First-principles data

r²SCAN predicts that TaVNi14 (P4/mmm) has a calculated E<sub>g</sub> (with SOC) of 0.00 eV.
r²SCAN predicts that Pb<sub>4</sub>Os<sub>6</sub>O<sub>19</sub> (No. 197) has a calculated E<sub>g</sub> (with SOC) of 0.00 eV.
HSE06 gives a random alloy of CuIn<sub>0.625</sub>Ga<sub>0.375</sub>Se<sub>2</sub> (No. 122) a calculated E<sub>g</sub> (with SOC) of 0.92 eV and a calculated band gap bowing parameter of 0.08 eV.
HSE06 predicts that a random alloy of MgMo<sub>0.75</sub>Cr<sub>0.25</sub>O<sub>4</sub> (No. 12) has a calculated E<sub>g</sub> (with SOC) of 4.06 eV.
r²SCAN predicts that Ca<sub>3</sub>Mg<sub>4</sub>Pt<sub>4</sub> (No. 71) has a calculated E<sub>g</sub> (with SOC) of 0.00 eV.
r2SCAN+rVV10 gives Sc<sub>4</sub>BiSb<sub>3</sub> (No. 139) a calculated E<sub>g</sub> (with SOC) of 0.00 eV.
r²SCAN predicts that Sr<sub>2</sub>AuIn<sub>3</sub> (No. 8) has a calculated E<sub>g</sub> (with SOC) of 0.00 eV.
r²SCAN gives CuAu<sub>5</sub> (No. 65) a calculated E<sub>g</sub> (with SOC) of 0.00 eV.
HSE06 gives Cs<sub>4</sub>Rb<sub>3</sub>AgCl<sub>8</sub> (No. 12) a calculated E<sub>g</sub> (with SOC) of 4.64 eV.
r2SCAN+rVV10 gives YAsTe (P4/nmm) a calculated E<sub>g</sub> (with SOC) of 0.00 eV.
HSE06 gives NiSnTe (No. 29) a calculated E<sub>g</sub> (with SOC) of 0.00 eV.
r²SCAN gives CoNi<sub>6</sub>Sb (No. 123) a calculated E<sub>g</sub> (with SOC) of 0.00 eV.
HSE06 gives Ni<sub>7</sub>GeSb<sub>2</sub>P<sub>2</sub> (No. 139) a calculated E<sub>g</sub> (with SOC) of 0.00 eV.
r²SCAN gives Mg<sub>8</sub>Pt<sub>2</sub>Au (No. 71) a calculated E<sub>g</sub> (with SOC) of 0.00 eV.
HSE06 predicts that NaY<sub>3</sub>Te<sub>4</sub> (No. 65) has a calculated E<sub>g</sub> (with SOC) of 0.00 eV.
r²SCAN predicts that Gd<sub>3</sub>Pt<sub>5</sub> (No. 189) has a calculated E<sub>g</sub> (with SOC) of 0.00 eV.
r²SCAN predicts that orthorhombic SrHfNi₁₀ (Pmmm) has a calculated E<sub>g</sub> (with SOC) of 0.00 eV.
r²SCAN predicts that Ti<sub>5</sub>RuIr<sub>4</sub> (No. 123) has a calculated E<sub>g</sub> (with SOC) of 0.00 eV.
r²SCAN gives Co<sub>4</sub>Pt<sub>3</sub> (No. 139) a calculated E<sub>g</sub> (with SOC) of 0.00 eV.
r²SCAN predicts that HfTiFeIr (No. 216) has a calculated E<sub>g</sub> (with SOC) of 0.00 eV.
HSE06 gives ordered Y<sub>2</sub>Sn<sub>0.5</sub>Ge<sub>0.5</sub>Te (No. 119) a calculated E<sub>g</sub> (with SOC) of 0.00 eV.
r²SCAN gives MgPtGa<sub>5</sub> (No. 123) a calculated E<sub>g</sub> (with SOC) of 0.00 eV.
r²SCAN gives Sr<sub>2</sub>CaZn<sub>3</sub>Sn<sub>4</sub> (No. 115) a calculated E<sub>g</sub> (with SOC) of 0.00 eV.
r²SCAN predicts that TaNb<sub>2</sub>Rh<sub>5</sub> (No. 55) has a calculated E<sub>g</sub> (with SOC) of 0.00 eV.